Calculated properties

r2SCAN gives 57Fe Mössbauer spectroscopy of FeIr3Al4 [P4/mmm, no. 123] a Fe isomer shift relative to α-Fe of 0.27 mm/s, a Fe quadrupole splitting of 0.34 mm/s, a principal EFG component Vzz at the Fe site of 2.07 ×10²¹ V/m² and a Fe quadrupolar asymmetry parameter ηQ of 0.00.

r2SCAN gives 57Fe Mössbauer spectroscopy of Fr2MgFe(CN)6 [Fm-3m, no. 225] a Fe isomer shift relative to α-Fe of -0.18 mm/s and a Fe quadrupole splitting of 0.00 mm/s.